DFT results

When Kr in P63/mmc, hexagonal is calculated with HSE06+D3, the cell volume V is 111.2 Å³, the number of atoms in the cell is 2 and the volume per atom is 55.58 Å³.

We ran r2SCAN on Cs2CaCl2IBr in Cmcm, orthorhombic and found that its volume of the conventional unit cell is 1109 Å³ and its number of atoms in the cell is 28.

We ran r2SCAN on V12AlAs3 in Pmmm, orthorhombic and found that its volume of the conventional unit cell is 211.2 Å³ and its number of atoms in the cell is 16.

When ZrZn2Al in P4/mmm is calculated with r2SCAN, the conventional cell volume is 66.08 Å³, the number of atoms in the cell is 4 and the volume per atom is 16.52 Å³.

When SnCSi in Cm, monoclinic is calculated with PET-OMat-S (machine-learned potential), the conventional cell volume is 204.7 Å³ and the number of formula units Z is 4.

When TaNbB2 in R-3m, rhombohedral is calculated with PBE, the cell volume (hexagonal axes) is 146.4 Å³ and the number of atoms in the cell is 12.

We ran PBEsol on KSc3Bi2Te2 in R-3m, rhombohedral and found that its volume of the unit cell (hexagonal axes) is 688.3 Å³ and its number of formula units Z is 3.

When Sb2SiS5 in P1 is calculated with r2SCAN+rVV10, the unit cell volume (Z = 8) is 1619 Å³.

When AsSe2 in C2/m, monoclinic is calculated with vdW-DF2, the unit-cell volume (12 atoms) is 353.7 Å³.

When CrTaN2 in P4/mmm, tetragonal is calculated with AM05, the cell volume (4 atoms) is 38.56 Å³.

We ran HSE06+D3 on RhSi in P21/c, monoclinic and found that its unit cell volume (Z = 4) is 98.88 Å³ and its volume per atom is 12.36 Å³.

When Sr4Ga2Si5 in P2/m, monoclinic is calculated with r2SCAN, the cell volume V is 274.1 Å³ and the number of atoms in the cell is 11.